Calculated properties

Compound; Symmetry; Method; Anisotropic Migdal–Eliashberg critical temperature Tc (r²SCAN, SOC-corrected where applicable) [K]
Sc5CO5; #12; anisotropic Eliashberg theory in r2SCAN; 0.0